As measured, ZnSiP2 (I-42d) has a band gap of 2.07 eV (chalcopyrite, 298 K, pseudodirect, possibly indirect). Within GW (G0W0@r2SCAN), chalcopyrite ZnSiP2 [I-42d] (start: r²SCAN) is found to have a theoretical bandgap of 2.15 eV.

YMg3AsP2 [R3m] was studied in r2SCAN+rVV10, where its theoretical bandgap equals 0.95 eV.

Within r2SCAN+rVV10, AsSeS [P21] is found to have a theoretical bandgap of 1.35 eV.

Within hybrid DFT (HSE06), BaSrZr2O6 [Cmmm] is found to have a theoretical bandgap of 4.69 eV.